tetragonal VW4C3 (#140) / PBEsol / unit cell volume (32 atoms) 358.9 Å³ / volume per atom 11.21 Å³
Ni2ZnGe (Fm-3m) / PBEsol / unit cell volume 187.5 Å³ / number of atoms in the cell 16
rhombohedral bismuth ferrite (#160) / r2SCAN / unit cell volume (hexagonal axes, 15 atoms) 197.9 Å³ / volume per atom 13.19 Å³
RbSn2P3O12 (R-3) / r2SCAN / unit cell volume (hexagonal axes, Z = 6) 1450 Å³ / volume per atom 13.43 Å³